Computed values

Crystal & Symmetry & Functional & Superconducting gap parameter Δ without local 4f moments [meV] & Superconducting penetration depth λ$_{L}$ (4f moments omitted) [nm] & Superconducting coherence length without 4f magnetic moments [nm] & Sommerfeld constant γ including the electron-phonon factor (1 + λ) [mJ/(K² mol of formula units)] & Spin-summed density of states at the Fermi energy [per eV per atom] & Plasma frequency [eV] \\
\hline
NdIrSi$_{3}$ & I4mm & DFT-r2SCAN & 0.11 & 58 & 870 & 4.7 & 0.27 & 4.1 \\